First-principles data

Al1 As1 Ga3 Sb3 (Cm) | PBEsol | unit cell volume: 434.3 Å³ | number of formula units Z: 2 | volume per atom: 27.15 Å³